r²SCAN gives Li6Rh2In in R-3m a ΔHf of -0.19 eV atom⁻¹.
AM05 gives CoAsP in P21/c (remark: doubtful: it includes the strain energy of another functional's geometry) a ΔHf of -0.51 eV atom⁻¹.
r2SCAN+rVV10 predicts that Zn4SeS3 in R3m has a ΔHf of -0.93 eV atom⁻¹.
MS-PBEl predicts that Ta2Cu3 in P4/nmm (remark: doubtful: it includes the strain energy of another functional's geometry) has a ΔHf of 0.08 eV atom⁻¹.
r²SCAN gives NbAuZn4 in P6/mmm a ΔHf of -0.13 eV atom⁻¹.
vdW-DF2 gives Ti₂NbMoCo₄Al₄ in Cm, No. 8 a ΔHf of -0.35 eV atom⁻¹.
r²SCAN predicts that Al8C3N4 in R-3m has a ΔHf of -0.86 eV atom⁻¹.
GGA-PBEsol gives CaCuSb in P4/nmm, No. 129 a ΔHf of -0.65 eV atom⁻¹.